Q: What does DFT (r2SCAN) give for Nb5Ta4Ti2 (P-1)?
A: The K_0 is 172 GPa.

Q: What does DFT (r2SCAN) give for Bi2Au3KRb2 (R-3m)?
A: The K_0 is 18 GPa.